crystal	space group	case	theory	static dielectric constant	experiment
LuTeI	Pmmn, no. 59	-	r²SCAN+rVV10	11.5	-
GeSiO₄	I-4, no. 82	-	GGA-PBEsol	4.5	-
SnGeO₄	P2/c, no. 13	-1.2% equibiaxial strain in (100)	GGA-PBEsol	14.1	-
ilmenite-type sodium niobate	-	-	r²SCAN	14.1	NaNbO3 (Pbcm): static permittivity 209 (approximate value)
thallium bismuth tin oxide (Tl₂Bi₂SnO₆)	P-3, no. 147	-	r²SCAN+rVV10	22.1	-
Al₄As₃P	P-43m, no. 215	-	GGA-PBE	11.3	-
antiferroelectric sodium cyanide	-	-	r²SCAN	6.0	NaCN (Fm-3m): static permittivity 7.55 (293 K, at 100 kHz)
HgPb₂O₂F₂	C2/m, no. 12	-	r²SCAN+rVV10	26.9	-